Simulation summary

Pt₃NiSr₂Si₄ [P4̄m2] | r²SCAN (remark: metallic, and in good metals electrons carry most of the heat) | Pugh's ratio B/G 2.53 | P-wave velocity VP 4.59 km/s | shear sound velocity 2.34 km/s | mean sound velocity vm 2.62 km/s | Debye temperature 298 K | glass limit of κ_lat 0.75 W/mK
YBi2O4Te [P4/mmm] | r²SCAN (remark: metallic, and in good metals electrons carry most of the heat) | Pugh's ratio B/G 2.00 | P-wave velocity VP 3.81 km/s | shear sound velocity 2.09 km/s | mean sound velocity vm 2.33 km/s | Debye temperature 260 K | glass limit of κ_lat 0.63 W/mK
Ni₅P₆O₂₂ [P2₁/c] | r2SCAN+U | Pugh's ratio B/G 1.60 | P-wave velocity VP 5.87 km/s | shear sound velocity 3.42 km/s | mean sound velocity vm 3.80 km/s | Debye temperature 490 K | glass limit of κ_lat 1.3 W/mK
TiPt2Zn [Pmmn] | r²SCAN (remark: metallic, and in good metals electrons carry most of the heat) | Pugh's ratio B/G 2.85 | P-wave velocity VP 4.65 km/s | shear sound velocity 2.27 km/s | mean sound velocity vm 2.55 km/s | Debye temperature 310 K | glass limit of κ_lat 0.85 W/mK
NiScLaP₂ [P6₃mc] | r²SCAN | Pugh's ratio B/G 1.59 | P-wave velocity VP 6.20 km/s | shear sound velocity 3.63 km/s | mean sound velocity vm 4.03 km/s | Debye temperature 449 K | glass limit of κ_lat 1.1 W/mK
Pt2Bi3Sb [P21] | r2SCAN+rVV10 (remark: metallic, and in good metals electrons carry most of the heat) | Pugh's ratio B/G 2.43 | P-wave velocity VP 3.53 km/s | shear sound velocity 1.82 km/s | mean sound velocity vm 2.04 km/s | Debye temperature 208 K | glass limit of κ_lat 0.47 W/mK
C₅H₉N₂O₈Yb [C222₁] | r2SCAN+rVV10 | Pugh's ratio B/G 3.06 | P-wave velocity VP 5.05 km/s | shear sound velocity 2.41 km/s | mean sound velocity vm 2.71 km/s | Debye temperature 375 K | glass limit of κ_lat 1.2 W/mK
Ba2(CO3)F2 [Pbcn] | r²SCAN | Pugh's ratio B/G 2.52 | P-wave velocity VP 4.35 km/s | shear sound velocity 2.22 km/s | mean sound velocity vm 2.48 km/s | Debye temperature 293 K | glass limit of κ_lat 0.77 W/mK
Pt₃RuLa₂Si₄ [P4̄m2] | r²SCAN (remark: metallic, and in good metals electrons carry most of the heat) | Pugh's ratio B/G 1.92 | P-wave velocity VP 5.17 km/s | shear sound velocity 2.87 km/s | mean sound velocity vm 3.19 km/s | Debye temperature 363 K | glass limit of κ_lat 0.88 W/mK
SnNa₂Se₃ [P2₁/c] | r2SCAN+rVV10 | Pugh's ratio B/G 2.01 | P-wave velocity VP 2.72 km/s | shear sound velocity 1.49 km/s | mean sound velocity vm 1.66 km/s | Debye temperature 164 K | glass limit of κ_lat 0.35 W/mK
AlPdTb [Pnma] | r²SCAN (remark: metallic, and in good metals electrons carry most of the heat) | Pugh's ratio B/G 3.02 | P-wave velocity VP 4.28 km/s | shear sound velocity 2.05 km/s | mean sound velocity vm 2.31 km/s | Debye temperature 254 K | glass limit of κ_lat 0.64 W/mK
AgLa₄GeN [Cmcm] | r²SCAN (remark: metallic, and in good metals electrons carry most of the heat) | Pugh's ratio B/G 2.50 | P-wave velocity VP 3.90 km/s | shear sound velocity 1.99 km/s | mean sound velocity vm 2.23 km/s | Debye temperature 219 K | glass limit of κ_lat 0.48 W/mK
Al₈Fe₄Er [I4/mmm] | r²SCAN (remark: metallic, and in good metals electrons carry most of the heat) | Pugh's ratio B/G 1.34 | P-wave velocity VP 6.72 km/s | shear sound velocity 4.11 km/s | mean sound velocity vm 4.53 km/s | Debye temperature 554 K | glass limit of κ_lat 1.4 W/mK
GaSiAsS [P3m1] | r2SCAN+rVV10 | Pugh's ratio B/G 1.56 | P-wave velocity VP 4.15 km/s | shear sound velocity 2.44 km/s | mean sound velocity vm 2.71 km/s | Debye temperature 286 K | glass limit of κ_lat 0.63 W/mK
Fe₂B₂O₅ [P1̄] | r2SCAN+U | Pugh's ratio B/G 3.08 | P-wave velocity VP 6.94 km/s | shear sound velocity 3.30 km/s | mean sound velocity vm 3.71 km/s | Debye temperature 511 K | glass limit of κ_lat 1.6 W/mK
Ag₂Nb₄O₁₉Se₄ [P1̄] | r²SCAN | Pugh's ratio B/G 1.90 | P-wave velocity VP 4.77 km/s | shear sound velocity 2.66 km/s | mean sound velocity vm 2.96 km/s | Debye temperature 361 K | glass limit of κ_lat 0.94 W/mK
Pt8Ga [I4/mmm] | r²SCAN (remark: metallic, and in good metals electrons carry most of the heat) | Pugh's ratio B/G 3.99 | P-wave velocity VP 4.18 km/s | shear sound velocity 1.81 km/s | mean sound velocity vm 2.04 km/s | Debye temperature 246 K | glass limit of κ_lat 0.71 W/mK
Mo₂Dy₅O₁₂ [C2] | r2SCAN+U | Pugh's ratio B/G 2.43 | P-wave velocity VP 5.72 km/s | shear sound velocity 2.95 km/s | mean sound velocity vm 3.30 km/s | Debye temperature 417 K | glass limit of κ_lat 1.2 W/mK
MoBaN₃ [C2/m] | r²SCAN | Pugh's ratio B/G 3.26 | P-wave velocity VP 5.30 km/s | shear sound velocity 2.47 km/s | mean sound velocity vm 2.79 km/s | Debye temperature 324 K | glass limit of κ_lat 0.87 W/mK
Y3InC [Pm-3m] | r²SCAN (remark: metallic, and in good metals electrons carry most of the heat) | Pugh's ratio B/G 1.19 | P-wave velocity VP 5.67 km/s | shear sound velocity 3.57 km/s | mean sound velocity vm 3.93 km/s | Debye temperature 407 K | glass limit of κ_lat 0.86 W/mK
HgPd₅Se [P4/mmm] | r²SCAN (remark: metallic, and in good metals electrons carry most of the heat) | Pugh's ratio B/G 3.37 | P-wave velocity VP 4.19 km/s | shear sound velocity 1.93 km/s | mean sound velocity vm 2.18 km/s | Debye temperature 254 K | glass limit of κ_lat 0.69 W/mK
Sc₄NSe₂S [P2/m] | r²SCAN (remark: metallic, and in good metals electrons carry most of the heat) | Pugh's ratio B/G 1.46 | P-wave velocity VP 6.73 km/s | shear sound velocity 4.03 km/s | mean sound velocity vm 4.46 km/s | Debye temperature 513 K | glass limit of κ_lat 1.2 W/mK
La₂Br₅ [P2₁/m] | r2SCAN+rVV10 | Pugh's ratio B/G 1.86 | P-wave velocity VP 3.15 km/s | shear sound velocity 1.76 km/s | mean sound velocity vm 1.96 km/s | Debye temperature 184 K | glass limit of κ_lat 0.37 W/mK
Cu₂Pd₅Sb [I4/mmm] | r²SCAN (remark: metallic, and in good metals electrons carry most of the heat) | Pugh's ratio B/G 3.52 | P-wave velocity VP 4.58 km/s | shear sound velocity 2.08 km/s | mean sound velocity vm 2.35 km/s | Debye temperature 285 K | glass limit of κ_lat 0.81 W/mK